Simulation summary

Formula; Symmetry; Case; Theory; Remark; Result; experimental value
Ca7Mg5Te4O24; R3; -; r²SCAN; -; "density 4.63 g/cm³; energy above competing phases 35 meV/atom"; -
Li7Ge3OsO12; C2, no. 5; -; r²SCAN; -; "density 5.24 g/cm³; cohesive energy 4.79 eV/atom"; -
demicheleite-(Cl) (BiSCl); Pnma, no. 62; -; r2SCAN+D4; -; "density 5.87 g/cm³; energy above competing phases -36 meV/atom"; density 6.04 g/cm³ (298 K, X-ray)
CaPtAl2; Cmcm, no. 63; -; r²SCAN; -; "share of sunlight that a flat surface absorbs 41 %; plasmonic quality −ε1/ε2 at 532 nm 0.00; reflectance at 532 nm 45 %; transmittance of daylight through a film 10 nm thick 38 %; contrast of the reflectance between polarisations at 532 nm 4 points"; -
CsAl2Ge3SiTe2; Amm2; -; r²SCAN; -; "density 4.42 g/cm³; cohesive energy 3.53 eV/atom; states at Fermi level 0.22 per eV per atom"; -
γ′-GaSe; -; -; r2SCAN with spin-orbit coupling; -; "spin splitting at the valence edge in r2SCAN 0.000 meV; Rashba coefficient of the valence edge in r2SCAN 0.00 eV Å; spin splitting at the conduction edge in r2SCAN 0.000 meV; Rashba coefficient of the conduction edge in r2SCAN 0.00 eV Å; valley splitting of the valence edge in r2SCAN 0.000 meV"; -
GdCuAl2; R-3m; -; r²SCAN; -; "largest atomic moment 7.35 μB; magnetisation 1.24 T; size of the spin polarisation at Fermi level 11 %; lead of parallel spins over the best other order 22 meV per magnetic atom"; -
FeF3·2H2O; C2/m, no. 12; -; HSE06+D3; -; volume 9.8 Å³/atom; -
Li2EuBe2Ge2; R-3m, no. 166; -; r2SCAN+rVV10; -; "mean linear thermal expansion at 300 K in the full quasi-harmonic approximation by r2SCAN 15.6 10⁻⁶/K; share of the positive part of the expansion at 300 K that modes with a negative Grüneisen parameter cancel, by r2SCAN 1 %"; -
BaCuSi2O6; P2/m, no. 10; -; r²SCAN; -; "largest atomic moment 0.68 μB; magnetisation 0.00 T; lead of parallel spins over the best other order -6.9 meV per magnetic atom"; -
InCu2Sb; P-6m2, no. 187; -; GGA-PBEsol; -; "elastic constant C13 56.56 GPa; elastic constant C33 166.5 GPa; elastic constant C44 50.53 GPa; Drude plasma energy (mean over directions) 6.936 eV; Drude plasma energy (in the basal plane) 7.399 eV; Drude plasma energy (along c) 5.903 eV"; -
rutile SnO2; P4_2/mnm, no. 136; -; an independent-particle absorption spectrum (r2SCAN+rVV10, shifted to HSE06's gap); -; "birefringence at 589 nm 0.074; refractive index at 589 nm 1.97; theoretical height of the onset of absorption above the band gap 0.79 eV"; size of the birefringence 0.097 (cassiterite (rutile), at 589 nm), refractive index 2.006 (rutile)
KScTi2O6; Pmc21; -; r²SCAN; -; "density 4.14 g/cm³; energy above competing phases 87 meV/atom; cohesive energy 6.34 eV/atom"; -
Y2C2Te; C2/m, no. 12; -; r²SCAN; -; volume 19.9 Å³/atom; -
BaAlSn; P-6m2, no. 187; -; r2SCAN+rVV10; -; "density 4.88 g/cm³; energy above competing phases 17 meV/atom; cohesive energy 3.72 eV/atom; states at Fermi level 0.44 per eV per atom"; -
HfSiP2N6; C2/c; -; r²SCAN; -; "density 6.24 g/cm³; energy above competing phases 2 meV/atom; cohesive energy 5.68 eV/atom"; -
CsCl-type LuAu; -; -; r²SCAN; -; phonon-limited resistivity at 300 K 18.0 μΩ cm; -
ThSb; Fm-3m, no. 225; -; r2SCAN+rVV10; -; "lowest plasma frequency of any direction 4.93 eV; highest plasma frequency of any direction 4.93 eV; root-mean-square Fermi velocity 6.23 10⁵ m/s; resistivity times mean free path 13.6 10⁻¹⁶ Ω m²; resistivity times mean free path, along the best axis 13.6 10⁻¹⁶ Ω m²; resistivity times mean free path, along the worst axis 13.6 10⁻¹⁶ Ω m²"; -
As2I4; P-1, no. 2; -; HSE; -; theoretical band gap 2.14 eV; -
SrZnGe; P6_3/mmc, no. 194; -; GGA-PBE; -; energy of formation -0.54 eV/atom; -
Ba4Ta2WO12; R-3m, no. 166; temperature: 300; Boltzmann equation in PET-MAD, on a structure that the potential relaxed and DFT didn't; -; "share of the lattice thermal conductivity that is tunnelling between modes at 300 K by the Boltzmann equation in a learned potential 13 %; share of the heat-carrying phonons' scattering that is by four-phonon collisions at 300 K by the Boltzmann equation in a learned potential 8 %; free path beyond which half of the heat is carried at 300 K by the Boltzmann equation in a learned potential 11.5 nm"; -
WTiN; R3m, no. 160; on the lattice of WMoN; GGA-PBEsol; -; theoretical band gap 0.00 eV; -
hcp Re; -; at 6 GPa; PET-OMAD-S (machine-learned potential); without LO-TO splitting; top optical phonon 159 cm-1; -
Mn2UO6; P42/mnm; -; r2SCAN+U; -; net moment 0.00 μB/atom; -
TlBiO2; Pmm2, no. 25; -; r²SCAN; -; energy of formation -0.97 eV/atom; -
ZrVSi2; P4/mmm, no. 123; -; SevenNet-l3i5 (machine-learned potential); -; "elastic constant C11 163.2 GPa; elastic constant C12 168.6 GPa; elastic constant C13 30.27 GPa; elastic constant C33 301.7 GPa; elastic constant C44 -12.02 GPa"; -
Rb2SnTe5; I4/mcm, no. 140; -; r2SCAN+rVV10; -; energy of formation -0.66 eV/atom; -
ScZrTi2Ni2; Pmc2_1, no. 26; -; r²SCAN; -; "mean absorption of a small sphere in water from 700 to 1350 nm 4.5 μm² per μm³; mean absorption of a small sphere in water from 400 to 700 nm 12.3 μm² per μm³"; -
AgCuS; Cmcm, no. 63; -; GGA-PBE; -; "density 5.87 g/cm³; energy above competing phases 21 meV/atom; cohesive energy 3.15 eV/atom"; density 6.33 g/cm³ (stromeyerite, calculated from X-ray cell)
NaYFe2O6; P2_1, no. 4; -; r2SCAN+U; -; density 5.03 g/cm³; -
CsAu; Pm-3m, no. 221; -2.4% biaxial strain in the (110) plane; GGA-PBEsol; -; "Poisson's ratio (Hill average) 0.291; longitudinal speed of sound in a polycrystal 1.937 km/s; transverse speed of sound in a polycrystal 1.053 km/s; elastic Debye temperature 107.3 K"; unstrained CsAu (CsCl type, Pm-3m): Debye temperature 72 K (from Moessbauer data, at 1 bar, Au-197 Moessbauer)
Na3Nb2O2(PO4)3; Cc, no. 9; -; r²SCAN; -; volume 12.9 Å³/atom; -